Calculated properties

We ran PBEsol on Sr2Pd3Ge [R-3m] and found that its density of states N(E) averaged over approximately EF ± 0.2 eV is 0.462 states/eV per atom, its G_VRH is 28.07 GPa, its Hill Young's modulus EH is 76.17 GPa, its second-order elastic constant C11 is 145.6 GPa, its second-order elastic constant C12 is 53.34 GPa and its second-order elastic constant C13 is 62.01 GPa.
We ran vdW-DF on the (110) surface of La8Zn [I4/mmm] (15.1 Å film) (remark: doubtful) and found that its density of states N(E) averaged over approximately EF ± 0.2 eV is 1.369 states/eV per atom.
We ran BEEF-vdW on the (10-10) surface of Ti3Co2Cu [P-3m1] (3.6 Å film) and found that its density of states N(E) averaged over approximately EF ± 0.2 eV is 1.247 states/eV per atom and its largest atomic spin magnetic moment is 0.000 Bohr magnetons.
When ZrNbRu [I4mm] (on the lattice of TaNbRu) is calculated with mBEEF, the density of states N(E) averaged over approximately EF ± 0.2 eV is 0.450 states/eV per atom and the Fermi-surface average of vF is 6.139 10⁵ m/s.
When TaMoW2 [Fm-3m] is calculated with LAK, the density of states N(E) averaged over approximately EF ± 0.2 eV is 0.378 states/eV per atom.
We ran LDA on the (001) surface of Ca4Mg [P-42_1c] (7.7 Å film) and found that its density of states N(E) averaged over approximately EF ± 0.2 eV is 1.321 states/eV per atom.
We ran rev-vdW-DF2 on Y2HfN3 [P-3m1] and found that its density of states N(E) averaged over approximately EF ± 0.2 eV is 0.186 states/eV per atom.
When AlGeSi6 [R3] (on the lattice of SnGeSi6) is calculated with PBEsol, the density of states N(E) averaged over approximately EF ± 0.2 eV is 0.273 states/eV per atom.
We ran AM05 on Fe6ZnGe [P4/mmm] (-1.6% biaxial strain in the (001) plane) and found that its density of states N(E) averaged over approximately EF ± 0.2 eV is 0.527 states/eV per atom, its spin polarisation near the Fermi level is -37.69 % and its largest atomic spin magnetic moment is 2.428 Bohr magnetons.
When AuCu2AsSe4 [P-42m] is calculated with HSE12s, the density of states N(E) averaged over approximately EF ± 0.2 eV is 0.484 states/eV per atom.
We ran HSE06 on ZrNi2Cd3 [P6/mmm] (on the lattice of ZrNi2Zn3) and found that its density of states N(E) averaged over approximately EF ± 0.2 eV is 0.448 states/eV per atom and its largest atomic spin magnetic moment is 0.000 Bohr magnetons.
When the (100) surface of Rh2AgGa2 [P4/mbm] (7.1 Å film) is calculated with optPBE-vdW, the density of states N(E) averaged over approximately EF ± 0.2 eV is 0.528 states/eV per atom.
When TaCoPt2Al4 [P4/mmm] (on the lattice of TaCoNi2Al4) is calculated with r2SCAN, the density of states N(E) averaged over approximately EF ± 0.2 eV is 0.330 states/eV per atom, the spin polarisation near the Fermi level is 0.08 % and the largest atomic spin magnetic moment is 0.846 Bohr magnetons.
We ran r2SCAN on a slab cut parallel to the (10-10) plane of Sc6MnAs2 (about 12 Å thick (on the ordered crystal's own axes)) and found that its density of states N(E) averaged over approximately EF ± 0.2 eV is 0.781 states/eV per atom.
When Sc2Ti2MoAl3 [I-4m2] is calculated with MN15-L, the density of states N(E) averaged over approximately EF ± 0.2 eV is 0.542 states/eV per atom.
When antiperovskite Lu3AlC is calculated with PBEsol, the density of states N(E) averaged over approximately EF ± 0.2 eV is 0.202 states/eV per atom.
We ran LDA on Ga2Sb2Se3Te3 [P2/m] and found that its density of states N(E) averaged over approximately EF ± 0.2 eV is 0.368 states/eV per atom.
We ran r2SCAN on LiRuGa2 [Fm-3m] and found that its density of states N(E) averaged over approximately EF ± 0.2 eV is 0.401 states/eV per atom, its Fermi-surface average of vF is 7.355 10⁵ m/s, its direction-averaged Drude plasma frequency is 6.732 eV and its direction-averaged resistivity scaling figure of merit (ρ0λ) is 8.714 10⁻¹⁶ Ω m².
We ran HISS on MoNi2 [P6/mmm] and found that its density of states N(E) averaged over approximately EF ± 0.2 eV is 0.554 states/eV per atom, its Fermi-surface average of vF is 6.322 10⁵ m/s, its G_VRH is 97.30 GPa, its Hill Young's modulus EH is 261.4 GPa, its second-order elastic constant C11 is 444.6 GPa and its second-order elastic constant C12 is 240.5 GPa.
When SiPd2 [I4/mmm] (+3.38% shear strain between [100] and [001]) is calculated with r2SCAN, the density of states N(E) averaged over approximately EF ± 0.2 eV is 0.333 states/eV per atom, the strain-induced change in total energy is 3.220 meV per atom and the shear stress is 2.190 GPa.
When BaCdIn3 [I-4m2] (-2% uniaxial strain along [100]) is calculated with SG4, the density of states N(E) averaged over approximately EF ± 0.2 eV is 0.317 states/eV per atom.
When Cr3C2 [Cmcm] (+2.4% uniaxial strain along [010], other dimensions held) is calculated with HSE06, the density of states N(E) averaged over approximately EF ± 0.2 eV is 0.406 states/eV per atom, the strain-induced change in total energy is 8.741 meV per atom and the σ (uniaxial, tension positive) is 13.28 GPa.
When Ti2Ta2Cr2C3 [C2/m] is calculated with r2SCAN, the density of states N(E) averaged over approximately EF ± 0.2 eV is 0.380 states/eV per atom.
When WCuAl4 [I4/mmm] is calculated with SCAN, the density of states N(E) averaged over approximately EF ± 0.2 eV is 0.140 states/eV per atom.
We ran r2SCAN+rVV10 on SnPbGe2 [Pmc2_1] (+1.6% biaxial strain in the (001) plane, other dimensions held) and found that its density of states N(E) averaged over approximately EF ± 0.2 eV is 0.070 states/eV per atom, its strain-induced change in total energy is 5.782 meV per atom and its average in-plane stress (tensile positive) is 1.887 GPa.
We ran LDA on TiAl3-type Pd3In and found that its density of states N(E) averaged over approximately EF ± 0.2 eV is 0.450 states/eV per atom and its Fermi-surface average of vF is 5.831 10⁵ m/s.
We ran r2SCAN on Ta4VN5 [P-6m2] and found that its density of states N(E) averaged over approximately EF ± 0.2 eV is 0.045 states/eV per atom.
We ran PBEsol on the (110) surface of MnRuNiGa [F-43m] (8.3 Å film) and found that its density of states N(E) averaged over approximately EF ± 0.2 eV is 0.963 states/eV per atom, its spin polarisation near the Fermi level is 32.35 % and its largest atomic spin magnetic moment is 3.409 Bohr magnetons.
When Fe2CuAl3 [P4/mmm] (+1.5% uniaxial strain along [110], other dimensions held) is calculated with TM, the density of states N(E) averaged over approximately EF ± 0.2 eV is 0.796 states/eV per atom and the largest atomic spin magnetic moment is 0.052 Bohr magnetons.
When the (101) surface of MoSi2-type Ti2Pd (5.9 Å film) is calculated with r2SCAN, the density of states N(E) averaged over approximately EF ± 0.2 eV is 1.203 states/eV per atom.
When CoB [Pnma] is calculated with HLE17, the density of states N(E) averaged over approximately EF ± 0.2 eV is 0.202 states/eV per atom.
We ran LDA on Lu4AsTe3 [Cmmm] (at 1 GPa) and found that its density of states N(E) averaged over approximately EF ± 0.2 eV is 0.403 states/eV per atom.